Calculated properties

Pr2TiO5 [Pnma, no. 62]
functional: r²SCAN
cell volume (32 atoms): 486.1 Å³

Rb2PtS2 [Immm, no. 71]
functional: r²SCAN
cell volume: 264.2 Å³
number of atoms in the cell: 10